First-principles data

crystal & symmetry & method & result \\
\hline
Bi$_{3}$SCl$_{7}$ & P3m1 & r²SCAN+rVV10 & cell volume 329.3 Å³; number of atoms in the cell 11 \\
InGa$_{4}$P$_{4}$Sb & Cm & PBEsol & conventional cell volume (20 atoms) 452.2 Å³ \\
Ta$_{4}$SiTe$_{4}$ & I4/mmm & r²SCAN+rVV10 & cell volume (Z = 4) 1148 Å³ \\
NaZnAs & F$\bar{4}$3m & r2SCAN & volume of the unit cell (Z = 4) 244.5 Å³; volume per atom 20.38 Å³ \\
MnCoGe2 & P21/m & r2SCAN & unit cell volume (72 atoms) 1126 Å³ \\
ZrCl$_{3}$ (zirconium trichloride) & P$\bar{1}$ & r²SCAN+rVV10 & cell volume V (Z = 4) 382.7 Å³ \\
Hg$_{2}$PbS$_{3}$ & P$\bar{3}$m1 & MACE-MPA-0 (machine-learned potential) & unit cell volume 139.6 Å³; number of formula units Z 1; volume per atom 23.27 Å³ \\
Sr3LaWN5 & P21/c & r2SCAN & unit cell volume (40 atoms) 726.0 Å³ \\